DFT results

K₂GaO₂F (space group P3̄m1); GGA-PBEsol; volume of the conventional unit cell 80.49 Å³; number of atoms in the cell 6
Sb₂AlP₃ (space group P3m1); GGA-PBEsol; volume of the conventional unit cell 160.7 Å³; number of formula units Z 1
pyrite-type CoPS; r²SCAN+rVV10; volume of the conventional unit cell (12 atoms) 156.6 Å³
TaCoNiCu (space group Pmmm); r²SCAN; volume of the conventional unit cell 49.19 Å³; number of formula units Z 1
Ag₃Mn₃VS₈ (space group R3̄m); SevenNet-l3i5 (machine-learned potential); volume of the conventional unit cell (hexagonal axes, Z = 3) 843.9 Å³
BaMg₂V₂O₈ (space group P3̄); r²SCAN+U; volume of the conventional unit cell (13 atoms) 220.2 Å³
ZrNiRhPd (space group Pmmm); r²SCAN; volume of the conventional unit cell (4 atoms) 58.96 Å³; volume per atom 14.74 Å³
MoSi2-type Au2Al (space group I4/mmm); LDA; volume of the conventional unit cell 95.56 Å³; number of formula units Z 2
SrMnPdAs₂ (space group I4̄m2); r²SCAN; volume of the conventional unit cell (Z = 2) 207.0 Å³
Sr₁₇CaCu₁₈P₁₈ (space group P3̄m1); HSE; volume of the conventional unit cell (Z = 1) 1122 Å³
DyYTi₄Co₄ (space group Cmmm); r²SCAN (remark: doubtful); volume of the conventional unit cell 335.2 Å³; number of atoms in the cell 20
YbNiH₃ (space group Pm3̄m); r²SCAN; volume of the conventional unit cell 42.40 Å³; number of formula units Z 1; volume per atom 8.480 Å³
MnAsSe₄ (space group C2/m); r²SCAN+rVV10; volume of the conventional unit cell (12 atoms) 267.4 Å³; volume per atom 22.28 Å³
zinc-blende CdTe (space group F-43m); r²SCAN; volume of the conventional unit cell 279.6 Å³; number of formula units Z 4
cubic V₃Si; r²SCANh; volume of the conventional unit cell 101.3 Å³; number of formula units Z 2
PbCd₃S₂Te₂ (space group P3m1); GGA-PBEsol; volume of the conventional unit cell 248.6 Å³; number of formula units Z 1; volume per atom 31.08 Å³
γ-InSe; optB86b-vdW; volume of the conventional unit cell (hexagonal axes, 12 atoms) 356.3 Å³
Ga4PBi2Sb (space group R3m); LDA; volume of the conventional unit cell (hexagonal axes) 648.6 Å³; number of formula units Z 3
spinel Co₃S₄; BEEF-vdW; volume of the conventional unit cell (Z = 8) 846.7 Å³; volume per atom 15.12 Å³
ordered Rb₀.₅K₀.₅Se (space group P6̄2m); r²SCAN+rVV10; volume of the conventional unit cell (12 atoms) 432.7 Å³
CaLaAgF₆ (space group P3); r²SCAN; volume of the conventional unit cell 123.7 Å³; number of formula units Z 1; volume per atom 13.74 Å³
Zr₈C₅ (space group R3̄m); r²SCAN; volume of the conventional unit cell (hexagonal axes) 627.5 Å³; number of atoms in the cell 39
BeSe (space group P-3m1); rev-vdW-DF2; volume of the conventional unit cell (Z = 2) 73.68 Å³
ZrNbIn (space group I4mm); r²SCAN+SOC; volume of the conventional unit cell 125.0 Å³; number of formula units Z 2; volume per atom 20.83 Å³
RuMoN₂ (space group R3̄m); GGA-PBEsol; volume of the conventional unit cell (hexagonal axes) 115.6 Å³; number of atoms in the cell 12; volume per atom 9.636 Å³
Tl₃CrF₆ (space group Fm3̄m); r²SCAN+U; volume of the conventional unit cell 728.0 Å³; number of atoms in the cell 40
Ni₂Rh₂Al₅Si₃ (space group Fmm2); GGA-PBEsol; volume of the conventional unit cell (Z = 4) 711.6 Å³
AlHg (space group P6̄m2); GGA-PBE; volume of the conventional unit cell (2 atoms) 42.91 Å³
In₃ScN₄ (space group Pm); CHGNet 0.3.0 (machine-learned potential); volume of the conventional unit cell 126.4 Å³; number of formula units Z 1; volume per atom 15.80 Å³
HfFe₂ (space group Fd3̄m); GGA-PBEsol; volume of the conventional unit cell (24 atoms) 324.6 Å³; volume per atom 13.53 Å³
ordered Al₀.₆Ga₀.₄As (space group Imm2); PET-OMAD-S (machine-learned potential); volume of the conventional unit cell 457.0 Å³; number of atoms in the cell 20; volume per atom 22.85 Å³
ZrTi₃N₂S₂ (space group P3m1); HSE12s; volume of the conventional unit cell 100.3 Å³; number of formula units Z 1; volume per atom 12.54 Å³